DFT results

Cs2MnFe(CN)6 (Fm-3m, #225)
functional: r²SCAN
principal EFG component Vzz at the Cs site: 0.00 ×10²¹ V/m²
principal EFG component Vzz at the Mn site: 0.00 ×10²¹ V/m²
principal EFG component Vzz at the Fe site: 0.00 ×10²¹ V/m²
principal EFG component Vzz at the C site: -6.21 ×10²¹ V/m²
EFG asymmetry parameter η at the C site: 0.00
principal EFG component Vzz at the N site: -5.77 ×10²¹ V/m²

VWF6 (R-3, #148)
functional: r2SCAN+U
principal EFG component Vzz at the F site: 10.2 ×10²¹ V/m²
EFG asymmetry parameter η at the F site: 0.15